DFT results

[r²SCAN with spin–orbit coupling] LaAgSeS (space group R-3m), holes: 900 K Seebeck coefficient when doped to 1e+18 carriers per cubic centimeter = 800 μV/K, 900 K Seebeck coefficient when doped to 1e+19 carriers per cubic centimeter = 602 μV/K, 900 K Seebeck coefficient when doped to 1e+20 carriers per cubic centimeter = 404 μV/K, 900 K Seebeck coefficient when doped to 1e+21 carriers per cubic centimeter = 212 μV/K
[HSE06 with spin–orbit coupling] pyrite-type platinum diphosphide, electron transport: 900 K Seebeck coefficient when doped to 1e+18 carriers per cubic centimeter = -778 μV/K, 900 K Seebeck coefficient when doped to 1e+19 carriers per cubic centimeter = -580 μV/K, 900 K Seebeck coefficient when doped to 1e+20 carriers per cubic centimeter = -386 μV/K, 900 K Seebeck coefficient when doped to 1e+21 carriers per cubic centimeter = -212 μV/K
[r²SCAN with spin–orbit coupling] Be1 Li1 P1 (space group No. 129), valence-band holes: 900 K Seebeck coefficient when doped to 1e+18 carriers per cubic centimeter = 696 μV/K, 900 K Seebeck coefficient when doped to 1e+19 carriers per cubic centimeter = 498 μV/K, 900 K Seebeck coefficient when doped to 1e+20 carriers per cubic centimeter = 302 μV/K, 900 K Seebeck coefficient when doped to 1e+21 carriers per cubic centimeter = 124 μV/K
[r²SCAN with spin–orbit coupling] Ba1 Ca2 O5 Pd1 (space group No. 71), electron transport (remark: The undoped crystal's own electrons and holes change the coefficient by 10 μV/K or more up to 10²⁰ per cm³ at 300 K, up to 10²⁰ at 600 K and up to 10²⁰ at 900 K, and the second set's often at heavier doping and lower temperature too. Those values hang on the overlap, and on giving electrons and holes the same relaxation time. r2SCAN can close a real gap. HSE06 gives these bands a gap of 1.29 eV): 900 K Seebeck coefficient when doped to 1e+18 carriers per cubic centimeter = -134 μV/K, 900 K Seebeck coefficient when doped to 1e+19 carriers per cubic centimeter = -134 μV/K, 900 K Seebeck coefficient when doped to 1e+20 carriers per cubic centimeter = -136 μV/K, 900 K Seebeck coefficient when doped to 1e+21 carriers per cubic centimeter = -87 μV/K
[HSE06 with spin–orbit coupling] BiInTa2O8 (space group P-1), holes (remark: The holes are so heavy that they may hop rather than move in bands, which the calculation assumes): 900 K Seebeck coefficient when doped to 1e+18 carriers per cubic centimeter = 808 μV/K, 900 K Seebeck coefficient when doped to 1e+19 carriers per cubic centimeter = 609 μV/K, 900 K Seebeck coefficient when doped to 1e+20 carriers per cubic centimeter = 410 μV/K, 900 K Seebeck coefficient when doped to 1e+21 carriers per cubic centimeter = 210 μV/K
[HSE06 with spin–orbit coupling] Al5O3N3 (space group Pmm2), electrons: 900 K Seebeck coefficient when doped to 1e+18 carriers per cubic centimeter = -600 μV/K, 900 K Seebeck coefficient when doped to 1e+19 carriers per cubic centimeter = -403 μV/K, 900 K Seebeck coefficient when doped to 1e+20 carriers per cubic centimeter = -221 μV/K, 900 K Seebeck coefficient when doped to 1e+21 carriers per cubic centimeter = -94 μV/K
[r²SCAN with spin–orbit coupling] Pb1 S3 Zr1 (space group No. 62), valence-band holes: 900 K Seebeck coefficient when doped to 1e+18 carriers per cubic centimeter = 710 μV/K, 900 K Seebeck coefficient when doped to 1e+19 carriers per cubic centimeter = 512 μV/K, 900 K Seebeck coefficient when doped to 1e+20 carriers per cubic centimeter = 316 μV/K, 900 K Seebeck coefficient when doped to 1e+21 carriers per cubic centimeter = 139 μV/K
[r²SCAN with spin–orbit coupling] Ca5 P8 (space group No. 12), valence-band holes: 900 K Seebeck coefficient when doped to 1e+18 carriers per cubic centimeter = 705 μV/K, 900 K Seebeck coefficient when doped to 1e+19 carriers per cubic centimeter = 512 μV/K, 900 K Seebeck coefficient when doped to 1e+20 carriers per cubic centimeter = 317 μV/K, 900 K Seebeck coefficient when doped to 1e+21 carriers per cubic centimeter = 145 μV/K
[r²SCAN with spin–orbit coupling] La2 O4 Sr1 (space group No. 63), valence-band holes: 900 K Seebeck coefficient when doped to 1e+18 carriers per cubic centimeter = 822 μV/K, 900 K Seebeck coefficient when doped to 1e+19 carriers per cubic centimeter = 624 μV/K, 900 K Seebeck coefficient when doped to 1e+20 carriers per cubic centimeter = 425 μV/K, 900 K Seebeck coefficient when doped to 1e+21 carriers per cubic centimeter = 225 μV/K
[r²SCAN with spin–orbit coupling] In1 La1 Se2 (space group No. 38), electron transport (remark: The undoped crystal's own electrons and holes change the coefficient by 10 μV/K or more up to 10¹⁸ per cm³ at 300 K, up to 10¹⁹ at 600 K and up to 10²⁰ at 900 K, and the second set's often at heavier doping and lower temperature too. Those values, of which some even have their sign reversed, hang on the gap, and on giving electrons and holes the same relaxation time. r2SCAN usually makes a gap too narrow. HSE06 gives these bands a gap of 0.32 eV): 900 K Seebeck coefficient when doped to 1e+18 carriers per cubic centimeter = 55 μV/K, 900 K Seebeck coefficient when doped to 1e+19 carriers per cubic centimeter = 14 μV/K, 900 K Seebeck coefficient when doped to 1e+20 carriers per cubic centimeter = -192 μV/K, 900 K Seebeck coefficient when doped to 1e+21 carriers per cubic centimeter = -101 μV/K
[r²SCAN with spin–orbit coupling] Cu1 In2 P1 S2 (space group No. 119), electron transport (remark: The undoped crystal's own electrons and holes change the coefficient by 10 μV/K or more up to 10¹⁸ per cm³ at 600 K and up to 10¹⁹ at 900 K, and the second set's often at heavier doping and lower temperature too. Those values hang on the gap, and on giving electrons and holes the same relaxation time. r2SCAN usually makes a gap too narrow. HSE06 gives these bands a gap of 0.97 eV): 900 K Seebeck coefficient when doped to 1e+18 carriers per cubic centimeter = -117 μV/K, 900 K Seebeck coefficient when doped to 1e+19 carriers per cubic centimeter = -129 μV/K, 900 K Seebeck coefficient when doped to 1e+20 carriers per cubic centimeter = -74 μV/K
[r²SCAN with spin–orbit coupling] Ga2GeSe (space group I-42d), electrons: 900 K Seebeck coefficient when doped to 1e+18 carriers per cubic centimeter = -323 μV/K, 900 K Seebeck coefficient when doped to 1e+19 carriers per cubic centimeter = -195 μV/K, 900 K Seebeck coefficient when doped to 1e+20 carriers per cubic centimeter = -167 μV/K
[r²SCAN with spin–orbit coupling] MgInF5 (space group C2/c), electrons: 900 K Seebeck coefficient when doped to 1e+18 carriers per cubic centimeter = -567 μV/K, 900 K Seebeck coefficient when doped to 1e+19 carriers per cubic centimeter = -370 μV/K, 900 K Seebeck coefficient when doped to 1e+20 carriers per cubic centimeter = -183 μV/K
[HSE06 with spin–orbit coupling] B6 Ba2 Ca1 O12 (space group No. 167), valence-band holes: 900 K Seebeck coefficient when doped to 1e+18 carriers per cubic centimeter = 783 μV/K, 900 K Seebeck coefficient when doped to 1e+19 carriers per cubic centimeter = 585 μV/K, 900 K Seebeck coefficient when doped to 1e+20 carriers per cubic centimeter = 386 μV/K, 900 K Seebeck coefficient when doped to 1e+21 carriers per cubic centimeter = 184 μV/K
[r²SCAN with spin–orbit coupling] calcite-type gallium borate (space group No. 167), valence-band holes: 900 K Seebeck coefficient when doped to 1e+18 carriers per cubic centimeter = 906 μV/K, 900 K Seebeck coefficient when doped to 1e+19 carriers per cubic centimeter = 707 μV/K, 900 K Seebeck coefficient when doped to 1e+20 carriers per cubic centimeter = 509 μV/K, 900 K Seebeck coefficient when doped to 1e+21 carriers per cubic centimeter = 311 μV/K
[HSE06 with spin–orbit coupling] Sr2V2O7 (space group C2/m), holes: 900 K Seebeck coefficient when doped to 1e+18 carriers per cubic centimeter = 834 μV/K, 900 K Seebeck coefficient when doped to 1e+19 carriers per cubic centimeter = 636 μV/K, 900 K Seebeck coefficient when doped to 1e+20 carriers per cubic centimeter = 438 μV/K, 900 K Seebeck coefficient when doped to 1e+21 carriers per cubic centimeter = 244 μV/K